Simulation summary

* monoclinic CaCo2Sn2 (C2/m): r2SCAN unit cell volume 410.0 Å³, number of formula units Z 4, volume per atom 20.50 Å³
* Ga4As3P (P-43m): LAK unit cell volume 185.6 Å³, number of formula units Z 1
* monoclinic Li8HgCd3Cl16 (Pm): r²SCAN+rVV10 unit cell volume 572.6 Å³, number of formula units Z 1
* Cu2Ge (Fm-3m): LDA unit cell volume (12 atoms) 170.9 Å³
* monoclinic Ca2OCl2 (P2_1/c): r2SCAN unit cell volume (Z = 4) 444.6 Å³, volume per atom 22.23 Å³
* CsLaTe4 (P4/nbm): r²SCANh unit cell volume (12 atoms) 481.6 Å³
* triclinic C26H10N4S4 (P-1): SevenNet-0+D3(BJ) (machine-learned potential) unit cell volume 522.6 Å³, number of atoms in the cell 44
* trigonal Li2AgF3 (P-3m1): r2SCAN unit cell volume (6 atoms) 59.14 Å³
* Re3Al5 (Cmmm): PBEsol unit cell volume (16 atoms) 228.9 Å³
* TaPt6Pb (Amm2): EAM (force field) (remark: doubtful: it relaxed to a cell whose proportions differ from the given one's by over 8%) unit cell volume 855.9 Å³, number of formula units Z 6
* Na4UOS4 (I4/m): r2SCAN unit cell volume (20 atoms) 503.0 Å³
* orthorhombic BeZn2O3 (Imm2): HSE06 unit cell volume 119.6 Å³, number of atoms in the cell 12, volume per atom 9.965 Å³